amorphous In54Ga19Al14Sn13 oxide
functional: r²SCAN with HSE06's shift
remark: a learned potential made the glass
refractive index at 633 nm: 2.018

ITZO glass (In:Sn:Zn = 43:39:18)
functional: r²SCAN with HSE06's shift
remark: a learned potential made the glass
refractive index at 633 nm: 2.115

amorphous Si57H43 at 2.102 g/cm³
functional: r²SCAN with HSE06's shift
remark: a learned potential made the glass; this method failed a lab check: refractive index
refractive index at 633 nm: 3.273

amorphous Zn63Ga26In11 oxide
functional: r²SCAN with HSE06's shift
remark: a learned potential made the glass
refractive index at 633 nm: 2.035